Calculated properties

r2SCAN+rVV10 predicts that TlCdSeCl [No. 156] has a formation energy of -0.9 eV per atom.
r²SCAN predicts that MgFeGa4 [No. 51] has a formation energy of -0.1 eV per atom.
r²SCAN predicts that ZrPt6Zn5 [Cmmm] has a formation energy of -0.7 eV per atom.
r²SCAN predicts that Y2Au3Sn [No. 25] has a formation energy of -0.9 eV per atom.
GGA-PBEsol predicts that Cd2Zn3S3Se2 [No. 160] has a formation energy of -0.7 eV per atom.
r²SCAN predicts that WMo5 [Cmmm] has a formation energy of 0.0 eV per atom.
r2SCAN+rVV10 predicts that Cu2ZnAlTe4 [No. 121] has a formation energy of -0.3 eV per atom.
r²SCAN predicts that ScRh3Ga2 [No. 65] has a formation energy of -0.9 eV per atom.
r2SCAN+rVV10 gives CsDyMnS3 [No. 63] a formation energy of -1.8 eV per atom.
GGA-PBEsol predicts that MoCu3Zn2 [No. 123] has a formation energy of 0.0 eV per atom.
r²SCAN predicts that Ca4Zn3Ga5 [No. 6] has a formation energy of -0.5 eV per atom.
BLYP gives Sr3La4O9 [No. 146] (remark: doubtful: it includes the strain energy of another functional's geometry) a formation energy of -3.3 eV per atom.
r2SCAN+rVV10 predicts that RbScSe2 [No. 194] has a formation energy of -1.9 eV per atom.
r2SCAN+rVV10 gives Ca3YCoHf5Ti5SnO28 [No. 1] a formation energy of -3.4 eV per atom.
r²SCAN predicts that rhombohedral PrOF has a formation energy of -4.0 eV per atom.
GGA-PBEsol predicts that Zr7PtSi8 [No. 8] has a formation energy of -0.9 eV per atom.